Task: estimate the PET-OMat-S (machine-learned potential) result for intermetallic Mg3Y3CuZn2 in #189.
Answer: volume of the conventional unit cell 200.3 Å³ and number of atoms in the cell 9

Task: estimate the optB88-vdW result for zinc antimonate in #136.
Answer: volume of the conventional unit cell 210.8 Å³, number of formula units Z 2 and volume per atom 11.71 Å³

Q: What does LDA give for aluminum nitride?
A: The volume of the conventional unit cell is 40.85 Å³ and the number of atoms in the cell is 4.

Q: What does SevenNet-0 (machine-learned potential) give for Be3ZnO3Se in #6?
A: The volume of the conventional unit cell (8 atoms) is 92.24 Å³ and the volume per atom is 11.53 Å³.

Task: estimate the LDA result for Ge3C in #115.
Answer: volume of the conventional unit cell 67.08 Å³, number of formula units Z 1 and volume per atom 16.77 Å³

Task: estimate the PBE result for Si2CGe in #115.
Answer: volume of the conventional unit cell 61.15 Å³, number of formula units Z 1 and volume per atom 15.29 Å³

Task: estimate the r²SCAN+rVV10 result for copper indium telluride (Cu5InTe4) in #1.
Answer: volume of the conventional unit cell (Z = 8) 1858 Å³

Q: What does PBEsol+SOC give for potassium copper iridium hydride (K2CuIrH6) in #164?
A: The volume of the conventional unit cell (10 atoms) is 136.2 Å³.

Q: What does PET-OMat-S+D3(BJ) (machine-learned potential) give for Ba2SrSeO6 in #225?
A: The volume of the conventional unit cell is 597.0 Å³ and the number of formula units Z is 4.

Q: What does PBEsol give for Rb2TiCl2I4 in #12?
A: The volume of the conventional unit cell is 626.0 Å³ and the number of atoms in the cell is 18.

Q: What does PBEsol give for intermetallic Mg2AuAg in #225?
A: The volume of the conventional unit cell is 278.3 Å³ and the number of formula units Z is 4.

Task: estimate the LDA result for Pt2Ge in Pnma.
Answer: volume of the conventional unit cell 181.0 Å³ and number of atoms in the cell 12

Q: What does PBEsol give for Al3P2As in #156?
A: The volume of the conventional unit cell (6 atoms) is 127.5 Å³.

Task: estimate the PBE result for intermetallic VCrPt6 in #225.
Answer: volume of the conventional unit cell (Z = 4) 480.6 Å³

Q: What does PBE give for silver iodate in #173?
A: The volume of the conventional unit cell is 179.8 Å³, the number of formula units Z is 2 and the volume per atom is 17.98 Å³.

Q: What does SOGGA11 give for cadmium strontium sulfide (Cd2SrS3) in #71?
A: The volume of the conventional unit cell is 274.0 Å³ and the number of atoms in the cell is 12.

Task: estimate the r2SCAN result for lead bismuth ruthenium oxide (Pb3BiRu4O14) in #5.
Answer: volume of the conventional unit cell 554.4 Å³ and number of formula units Z 2

Task: estimate the r2SCAN result for antiperovskite Mn3InN.
Answer: volume of the conventional unit cell 68.75 Å³ and number of atoms in the cell 5

Q: What does PBE give for intermetallic Ni7Pt2Al7 in #166?
A: The volume of the conventional unit cell (hexagonal axes, 48 atoms) is 609.1 Å³.

Q: What does revPBE give for ordered PbSe0.5Te0.5 in #166?
A: The volume of the conventional unit cell (hexagonal axes, 12 atoms) is 400.0 Å³.

Q: What does HSE06 give for InAl3BN5 in P21?
A: The volume of the conventional unit cell (Z = 2) is 202.2 Å³.

Q: What does r2SCAN give for barium chromium protactinium oxide (Ba2CrPaO6) in #225?
A: The volume of the conventional unit cell (Z = 4) is 584.4 Å³.

Task: estimate the LDA result for LiTiRhGe in F-43m.
Answer: volume of the conventional unit cell 209.7 Å³ and number of atoms in the cell 16

Q: What does r2SCAN give for CeYS2 in R-3m?
A: The volume of the conventional unit cell (hexagonal axes) is 271.9 Å³ and the number of formula units Z is 3.

Q: What does PBEsol give for ordered In0.5Ga0.5As0.25Sb0.75 in #115?
A: The volume of the conventional unit cell is 239.5 Å³ and the number of atoms in the cell is 8.

Q: What does r2SCAN give for Na4WO5 in P-1?
A: The volume of the conventional unit cell (40 atoms) is 494.8 Å³.

Task: estimate the EAM (force field) result for intermetallic Ag4Cu3Al in #139.
Answer: volume of the conventional unit cell 245.9 Å³ and number of formula units Z 2

Q: What does PBEsol give for CaPbHfTiO6 in #6 (remark: doubtful: the cell's symmetry or starting geometry may have kept it from a lower structure)?
A: The volume of the conventional unit cell is 130.1 Å³ and the number of formula units Z is 1.

Task: estimate the r2SCAN result for lanthanum nickel antimonide (LaNiSb) in #194.
Answer: volume of the conventional unit cell (6 atoms) 143.0 Å³ and volume per atom 23.83 Å³

Q: What does PBEsol give for purple plague (AuAl2) in Fm-3m?
A: The volume of the conventional unit cell (12 atoms) is 216.4 Å³.

Task: estimate the r2SCAN result for RbTaSCl4 in C2.
Answer: volume of the conventional unit cell 406.7 Å³, number of formula units Z 2 and volume per atom 29.05 Å³

Task: estimate the PET-OMat-S (machine-learned potential) result for intermetallic WZn12 in #204.
Answer: volume of the conventional unit cell 412.7 Å³, number of formula units Z 2 and volume per atom 15.87 Å³